DFT results

Within PBEsol on HSE06 bands + SOC, wurtzite boron arsenide (remark: doubtful) is found to have a hole mobility at 300 K (mean over directions) of 5644 cm²/(V s) and a hole mobility at 300 K (in the basal plane) of 6864 cm²/(V s).